rev-vdW-DF2 gives W4Te7Se (space group Cm) (remark: doubtful) a hole mass (harmonic mean over directions) of 1.441 m_e.

SevenNet-l3i5 (machine-learned potential) gives ordered Sn0.5Si0.5HfO4 (space group Immm) (remark: without LO-TO splitting) a highest zone-center phonon of 775 cm-1.

r²SCAN+rVV10 gives AgBr4CdCs (space group P2_1/m) a nearest neighbours (Cd–Br) of 2.56 Å, a nearest neighbours (Ag–Br) of 2.68 Å and a nearest neighbours (Cs–Br) of 3.52 Å.

HSE06 predicts that CCrFe2Sn (space group P4/mmm) (+3% [001] uniaxial strain) (remark: doubtful) has a lowest optical phonon at the zone centre (negative if imaginary) of 109.4 cm⁻¹.

r2SCAN gives Bi2Mg6NP (space group Fm-3m) a field gradient Vzz (Mg) of -3.63 ×10²¹ V/m², a field gradient's asymmetry (Mg) of 0.00, a quadrupole coupling size (Mg) of 17.5 MHz, a highest NQR line (Mg) of 5.24 MHz, a field gradient Vzz (Bi) of 0.00 ×10²¹ V/m² and a field gradient Vzz (P) of 0.00 ×10²¹ V/m².

HSEsol gives ordered Zr0.5Ti0.5PtSi2 (space group Amm2) ((1,1) superlattice) a calculated band gap of 0.00 eV.

r2SCAN predicts that InLa6Rh2 (space group C2/m) has a field gradient Vzz (Rh) of 16.6 ×10²¹ V/m², a field gradient's asymmetry (Rh) of 0.33, a field gradient Vzz (In) of -2.08 ×10²¹ V/m², a field gradient's asymmetry (In) of 0.57, a quadrupole coupling size (In) of 38.9 MHz and a highest NQR line (In) of 6.31 MHz.

r2SCAN gives NdRuSi2 (space group P2_1/m) a plasma energy of 3.7 eV, a root mean square Fermi speed of 0.48 ×10⁶ m/s, a states of both spins at Fermi level of 0.42 per eV per atom, an electron phonon coupling lambda of 0.48, a transport electron phonon coupling of 0.46 and a phonon energy below which half of the transport coupling lies of 17 meV.

r2SCAN gives C6TaTi5 (space group C2/m) a shear modulus of 210 GPa and a Young's modulus of 502 GPa.

r2SCAN predicts that Pd2Se2Y7 (space group Imm2) has a states at the Fermi level per eV per atom of its element (Y 4d) of 0.80, a states at the Fermi level per eV per atom of its element (Pd 4d) of 0.12 and a states at the Fermi level per eV per atom of its element (Se 4p) of 0.050.

r2SCAN gives Nb4Ir5Zn (space group P4/mmm) a states at the Fermi level per eV per atom of its element (Nb 4d) of 0.97, a states at the Fermi level per eV per atom of its element (Ir 5d) of 0.43 and a states at the Fermi level per eV per atom of its element (Zn 3d) of 0.018.

r²SCAN+rVV10 predicts that Al-Si-B-O-N glass (cation ratio Al:Si:B = 60:32:8, N/(N+O) = 0.5) (remark: a learned potential made the glass) has a harmonic heat capacity (100 K) of 0.202 J/(g K), a harmonic heat capacity (150 K) of 0.368 J/(g K), a harmonic heat capacity (200 K) of 0.519 J/(g K), a harmonic heat capacity (250 K) of 0.648 J/(g K), a harmonic heat capacity (300 K) of 0.754 J/(g K) and a harmonic heat capacity (400 K) of 0.907 J/(g K).

r2SCAN gives CaGaGe (space group P6_3/mmc) a resistivity at 300 K of a square wire 8 nm wide in r2SCAN, with any correction for spin-orbit coupling of 98.7 μΩ cm, a Drude lifetime of the electrons at 300 K in r2SCAN, with any correction for spin-orbit coupling of 8.8 fs, a phonon-limited resistivity at 77 K by Ziman's formula in r2SCAN, with any correction for spin-orbit coupling of 21.96 μΩ cm, a plasma energy in r2SCAN of 2.24 eV, a rise of the phonon-limited resistivity with temperature at 300 K in r2SCAN, with any correction for spin-orbit coupling of 0.349 % per K and a ratio of the highest to the lowest resistivity by direction in r2SCAN, with any correction for spin-orbit coupling of 1.88.

r2SCAN predicts that Ca2Lu2OSn2 (space group I4/mmm) has a quadrupole coupling size (O) of 0.462 MHz and a highest NQR line (O) of 0.139 MHz.

r²SCAN+rVV10 gives MgPo (space group F-43m) a shear modulus of 11 GPa and a Young's modulus of 30 GPa.

r2SCAN gives Ga2Pd9Sb (space group P4/mmm) a permittivity at 633 nm (ε1) of -7.9 and a permittivity at 633 nm (ε2) of 31.